Computed values

| crystal | symmetry | theory | result |
|---|---|---|---|
| BiIn14Sn | No. 123 | DFT (r2SCAN) | EFG tensor eigenvalue V_zz for Sn 3.54 ×10²¹ V/m²; (V_xx − V_yy)/V_zz at the Sn site 0.00; EFG tensor eigenvalue V_zz for Bi 8.10 ×10²¹ V/m²; (V_xx − V_yy)/V_zz at the Bi site 0.00; absolute value of the nuclear quadrupole coupling constant of bismuth 82.7 MHz; highest NQR transition frequency for Bi 13.8 MHz |
| Al3Cu4GaY2 | No. 115 | DFT (r2SCAN) | EFG tensor eigenvalue V_zz for Y 3.04 ×10²¹ V/m²; (V_xx − V_yy)/V_zz at the Y site 0.40; EFG tensor eigenvalue V_zz for Ga -1.95 ×10²¹ V/m²; (V_xx − V_yy)/V_zz at the Ga site 0.00; absolute value of the nuclear quadrupole coupling constant of gallium 8.06 MHz; highest NQR transition frequency for Ga 4.03 MHz |
| InLa2Pd3Zn4 | No. 115 | DFT (r2SCAN) | EFG tensor eigenvalue V_zz for La 3.51 ×10²¹ V/m²; (V_xx − V_yy)/V_zz at the La site 0.04; absolute value of the nuclear quadrupole coupling constant of lanthanum 17.5 MHz; highest NQR transition frequency for La 3.74 MHz; EFG tensor eigenvalue V_zz for In -7.72 ×10²¹ V/m²; (V_xx − V_yy)/V_zz at the In site 0.00 |
| Mg8RhGa2 | C2/m | DFT (r2SCAN) | EFG tensor eigenvalue V_zz for Rh -3.65 ×10²¹ V/m²; (V_xx − V_yy)/V_zz at the Rh site 0.07; EFG tensor eigenvalue V_zz for Ga 3.63 ×10²¹ V/m²; (V_xx − V_yy)/V_zz at the Ga site 0.70; absolute value of the nuclear quadrupole coupling constant of gallium 15.0 MHz; highest NQR transition frequency for Ga 8.11 MHz |
| AlIrTi6 | No. 38 | DFT (r2SCAN) | EFG tensor eigenvalue V_zz for Al -0.83 ×10²¹ V/m²; (V_xx − V_yy)/V_zz at the Al site 0.63; absolute value of the nuclear quadrupole coupling constant of aluminum 2.93 MHz; highest NQR transition frequency for Al 0.825 MHz |
| La2Pd4Pt2Si | No. 139 | DFT (r2SCAN) | EFG tensor eigenvalue V_zz for La 5.69 ×10²¹ V/m²; (V_xx − V_yy)/V_zz at the La site 0.00; absolute value of the nuclear quadrupole coupling constant of lanthanum 28.4 MHz; highest NQR transition frequency for La 6.08 MHz; EFG tensor eigenvalue V_zz for Pd -8.51 ×10²¹ V/m²; (V_xx − V_yy)/V_zz at the Pd site 0.35 |
| CdCl3Na | No. 148 | r2SCAN+rVV10 | EFG tensor eigenvalue V_zz for Na 0.121 ×10²¹ V/m²; (V_xx − V_yy)/V_zz at the Na site 0.00; absolute value of the nuclear quadrupole coupling constant of sodium 0.305 MHz; highest NQR transition frequency for Na 0.152 MHz; EFG tensor eigenvalue V_zz for Cd 0.84 ×10²¹ V/m²; (V_xx − V_yy)/V_zz at the Cd site 0.00 |
| Ga6LaPt3 | No. 11 | DFT (r2SCAN) | EFG tensor eigenvalue V_zz for La 4.98 ×10²¹ V/m²; (V_xx − V_yy)/V_zz at the La site 0.38; absolute value of the nuclear quadrupole coupling constant of lanthanum 24.8 MHz; highest NQR transition frequency for La 5.24 MHz |
| GeLaS4Tl | No. 11 | r2SCAN+rVV10 | EFG tensor eigenvalue V_zz for Ge -3.02 ×10²¹ V/m²; (V_xx − V_yy)/V_zz at the Ge site 0.48; absolute value of the nuclear quadrupole coupling constant of germanium 14.3 MHz; highest NQR transition frequency for Ge 2.34 MHz |
| Al6MnTi | No. 123 | DFT (r2SCAN) | EFG tensor eigenvalue V_zz for Ti -2.13 ×10²¹ V/m²; (V_xx − V_yy)/V_zz at the Ti site 0.00; absolute value of the nuclear quadrupole coupling constant of titanium 12.7 MHz; highest NQR transition frequency for Ti 2.73 MHz; EFG tensor eigenvalue V_zz for Mn -3.20 ×10²¹ V/m²; (V_xx − V_yy)/V_zz at the Mn site 0.00 |
| AgF6NaRb | No. 5 | DFT (r2SCAN) | EFG tensor eigenvalue V_zz for Rb -3.42 ×10²¹ V/m²; (V_xx − V_yy)/V_zz at the Rb site 0.26; absolute value of the nuclear quadrupole coupling constant of rubidium 11.0 MHz; highest NQR transition frequency for Rb 5.57 MHz; EFG tensor eigenvalue V_zz for Na 0.83 ×10²¹ V/m²; (V_xx − V_yy)/V_zz at the Na site 0.53 |
| AlMoW2 | No. 131 | DFT (r2SCAN) | EFG tensor eigenvalue V_zz for W 7.08 ×10²¹ V/m²; (V_xx − V_yy)/V_zz at the W site 0.57; EFG tensor eigenvalue V_zz for Mo 8.81 ×10²¹ V/m²; (V_xx − V_yy)/V_zz at the Mo site 0.00; absolute value of the nuclear quadrupole coupling constant of molybdenum 4.69 MHz; highest NQR transition frequency for Mo 1.41 MHz |
| PuTiBr6 | C2/m | r2SCAN+U+rVV10 | EFG tensor eigenvalue V_zz for Ti 8.94 ×10²¹ V/m²; (V_xx − V_yy)/V_zz at the Ti site 0.06; absolute value of the nuclear quadrupole coupling constant of titanium 53.4 MHz; highest NQR transition frequency for Ti 11.4 MHz |
| PtY2Zn | No. 38 | DFT (r2SCAN) | EFG tensor eigenvalue V_zz for Zn 4.29 ×10²¹ V/m²; (V_xx − V_yy)/V_zz at the Zn site 0.52; absolute value of the nuclear quadrupole coupling constant of zinc 12.7 MHz; highest NQR transition frequency for Zn 3.63 MHz |
| CdLi2O12P4 | No. 62 | DFT (r2SCAN) | EFG tensor eigenvalue V_zz for Li -0.104 ×10²¹ V/m²; (V_xx − V_yy)/V_zz at the Li site 0.89; absolute value of the nuclear quadrupole coupling constant of lithium 0.101 MHz; highest NQR transition frequency for Li 0.057 MHz; EFG tensor eigenvalue V_zz for Cd 7.62 ×10²¹ V/m²; (V_xx − V_yy)/V_zz at the Cd site 0.77 |
| La2O6W | No. 19 | DFT (r2SCAN) | EFG tensor eigenvalue V_zz for W 12.1 ×10²¹ V/m²; (V_xx − V_yy)/V_zz at the W site 0.52 |
| GaNiRh2Sc4 | No. 166 | DFT (r2SCAN) | EFG tensor eigenvalue V_zz for Ga 0.27 ×10²¹ V/m²; (V_xx − V_yy)/V_zz at the Ga site 0.00; absolute value of the nuclear quadrupole coupling constant of gallium 1.10 MHz; highest NQR transition frequency for Ga 0.552 MHz |
| Th2CH | No. 156 | DFT (r2SCAN) | EFG tensor eigenvalue V_zz for C -0.26 ×10²¹ V/m²; (V_xx − V_yy)/V_zz at the C site 0.00; EFG tensor eigenvalue V_zz for H 0.01 ×10²¹ V/m² |
| Ti2FeNiPt2Al2 | P-4m2 | DFT (r2SCAN) | EFG tensor eigenvalue V_zz for Al -0.28 ×10²¹ V/m²; (V_xx − V_yy)/V_zz at the Al site 0.80; absolute value of the nuclear quadrupole coupling constant of aluminum 1.00 MHz; highest NQR transition frequency for Al 0.273 MHz |
| Mg(CH2N5)2·4H2O | P-1 | r2SCAN+rVV10 | EFG tensor eigenvalue V_zz for Mg 0.42 ×10²¹ V/m²; (V_xx − V_yy)/V_zz at the Mg site 0.53; absolute value of the nuclear quadrupole coupling constant of magnesium 2.03 MHz; highest NQR transition frequency for Mg 0.579 MHz; EFG tensor eigenvalue V_zz for C 1.44 ×10²¹ V/m²; (V_xx − V_yy)/V_zz at the C site 0.20 |
| CsNiO2 | C2/m | r2SCAN+U | EFG tensor eigenvalue V_zz for Cs 7.37 ×10²¹ V/m²; (V_xx − V_yy)/V_zz at the Cs site 0.29; absolute value of the nuclear quadrupole coupling constant of cesium 0.612 MHz; highest NQR transition frequency for Cs 0.130 MHz; EFG tensor eigenvalue V_zz for Ni -11.7 ×10²¹ V/m²; (V_xx − V_yy)/V_zz at the Ni site 0.53 |
| Ni2Bi3 | R-3c | DFT (r2SCAN) | EFG tensor eigenvalue V_zz for Ni -1.39 ×10²¹ V/m²; (V_xx − V_yy)/V_zz at the Ni site 0.00; absolute value of the nuclear quadrupole coupling constant of nickel 5.44 MHz; highest NQR transition frequency for Ni 2.72 MHz; EFG tensor eigenvalue V_zz for Bi 39.7 ×10²¹ V/m²; (V_xx − V_yy)/V_zz at the Bi site 0.31 |
| CaGdNi2Zn | No. 44 | DFT (r2SCAN) | EFG tensor eigenvalue V_zz for Zn 7.68 ×10²¹ V/m²; (V_xx − V_yy)/V_zz at the Zn site 0.48; absolute value of the nuclear quadrupole coupling constant of zinc 22.6 MHz; highest NQR transition frequency for Zn 6.52 MHz |
| Fe4Ga3Ti | No. 47 | DFT (r2SCAN) | EFG tensor eigenvalue V_zz for Ti -3.26 ×10²¹ V/m²; (V_xx − V_yy)/V_zz at the Ti site 0.18; absolute value of the nuclear quadrupole coupling constant of titanium 19.5 MHz; highest NQR transition frequency for Ti 4.16 MHz |
| B4Ti2V | No. 71 | DFT (r2SCAN) | EFG tensor eigenvalue V_zz for Ti -1.56 ×10²¹ V/m²; (V_xx − V_yy)/V_zz at the Ti site 0.44; absolute value of the nuclear quadrupole coupling constant of titanium 9.30 MHz; highest NQR transition frequency for Ti 1.95 MHz; EFG tensor eigenvalue V_zz for V -3.69 ×10²¹ V/m²; (V_xx − V_yy)/V_zz at the V site 0.87 |
| NbPdTe5 | No. 62 | r2SCAN+rVV10 | EFG tensor eigenvalue V_zz for Pd -1.90 ×10²¹ V/m²; (V_xx − V_yy)/V_zz at the Pd site 0.38; absolute value of the nuclear quadrupole coupling constant of palladium 30.3 MHz; highest NQR transition frequency for Pd 8.84 MHz; EFG tensor eigenvalue V_zz for Nb -4.72 ×10²¹ V/m²; (V_xx − V_yy)/V_zz at the Nb site 0.19 |
| Pd3SSe2 | No. 135 | DFT (r2SCAN) | EFG tensor eigenvalue V_zz for Se 6.05 ×10²¹ V/m²; (V_xx − V_yy)/V_zz at the Se site 0.57; EFG tensor eigenvalue V_zz for S -2.91 ×10²¹ V/m²; (V_xx − V_yy)/V_zz at the S site 0.24; absolute value of the nuclear quadrupole coupling constant of sulfur 4.88 MHz; highest NQR transition frequency for S 2.47 MHz |
| AgSO4·H2O | P-1 | DFT (r2SCAN) | EFG tensor eigenvalue V_zz for S -1.74 ×10²¹ V/m²; (V_xx − V_yy)/V_zz at the S site 0.66; absolute value of the nuclear quadrupole coupling constant of sulfur 2.93 MHz; highest NQR transition frequency for S 1.57 MHz |
| AuI4KO12 | No. 5 | DFT (r2SCAN) | EFG tensor eigenvalue V_zz for K -1.45 ×10²¹ V/m²; (V_xx − V_yy)/V_zz at the K site 0.65; absolute value of the nuclear quadrupole coupling constant of potassium 2.11 MHz; highest NQR transition frequency for K 1.13 MHz |
| C3Dy2O9 | No. 199 | DFT (r2SCAN) | EFG tensor eigenvalue V_zz for C 2.95 ×10²¹ V/m²; (V_xx − V_yy)/V_zz at the C site 0.15 |
| Au2MnNb | No. 123 | DFT (r2SCAN) | EFG tensor eigenvalue V_zz for Nb 2.65 ×10²¹ V/m²; (V_xx − V_yy)/V_zz at the Nb site 0.00; absolute value of the nuclear quadrupole coupling constant of niobium 20.5 MHz; highest NQR transition frequency for Nb 3.42 MHz; EFG tensor eigenvalue V_zz for Mn 0.35 ×10²¹ V/m²; (V_xx − V_yy)/V_zz at the Mn site 0.00 |
| Zr3NbN3 | Cmcm | DFT (r2SCAN) | EFG tensor eigenvalue V_zz for Nb -6.07 ×10²¹ V/m²; (V_xx − V_yy)/V_zz at the Nb site 0.34; absolute value of the nuclear quadrupole coupling constant of niobium 46.9 MHz; highest NQR transition frequency for Nb 7.75 MHz |